DFT results

Q: What does r²SCAN+rVV10 give for AgHg2InS4 in Cm?
A: The unit-cell volume (Z = 2) is 398.6 Å³.

Q: What does HSEsol give for Tl3AsSe4 in Pnma?
A: The unit-cell volume (Z = 4) is 941.4 Å³ and the volume per atom is 29.42 Å³.

Task: estimate the r²SCAN result for Ni5ZnAl2 in Pmm2.
Answer: unit-cell volume (Z = 1) 90.64 Å³

Task: estimate the r²SCAN result for Be6C2N in P-3m1.
Answer: unit-cell volume 61.20 Å³ and number of formula units Z 1

Q: What does r²SCAN+U give for GaTiO3 in Cmcm?
A: The unit-cell volume (20 atoms) is 213.6 Å³.

Task: estimate the AM05 result for WMoSn in I4/mmm.
Answer: unit-cell volume (Z = 4) 218.6 Å³

Task: estimate the r²SCAN+rVV10 result for Pd2Ag3 in Immm.
Answer: unit-cell volume (Z = 2) 159.3 Å³

Task: estimate the revPBE+D3 result for Ba2ZnSi2O7 in C2/c.
Answer: unit-cell volume (48 atoms) 720.5 Å³

Task: estimate the r²SCAN result for V2Ru in P-3m1.
Answer: unit-cell volume 79.14 Å³ and number of atoms in the cell 6

Task: estimate the r²SCAN result for SrGeV2O8 in C2/m.
Answer: unit-cell volume (24 atoms) 329.9 Å³

Q: What does r²SCAN+SOC give for Cu2In4SbPTe4 in C222?
A: The unit-cell volume (24 atoms) is 727.1 Å³.

Task: estimate the GGA-PBEsol result for NbNi4Ga in P-1.
Answer: unit-cell volume 72.23 Å³ and number of formula units Z 1

Q: What does r²SCAN+U give for Fe13O14 in R-3?
A: The unit-cell volume (hexagonal axes) is 835.9 Å³ and the number of formula units Z is 3.

Task: estimate the SevenNet-0 (machine-learned potential) result for Mg3Ti2O7 in Cmc21.
Answer: unit-cell volume 499.0 Å³ and number of formula units Z 4

Task: estimate the PET-OMat-S (machine-learned potential) result for In4AlP2As3 in I-4m2.
Answer: unit-cell volume 540.7 Å³ and number of atoms in the cell 20

Q: What does PET-MAD-S 1.6 (machine-learned potential) give for Li2LaYTe4 in P2/m?
A: The unit-cell volume is 240.1 Å³ and the number of formula units Z is 1.